compound & space group & system & method & result \\
\hline
Ni3AgCu2Al2 & R3m & - & MACE-MPA-0 (machine-learned potential) & V/N 12.7 Å³/atom \\
(121)-oriented LaNi$_2$ZnAl$_4$ surface & Immm & non-spin-polarized & r²SCAN & surface energy σ 1.53 J/m^2 \\